Simulation summary

Compound	Symmetry	Functional	Closest V–Ni contact distance [Å]	Closest Ni–Pd contact distance [Å]
V2Ni3Pd4	C2/m	r2SCAN	2.50	2.56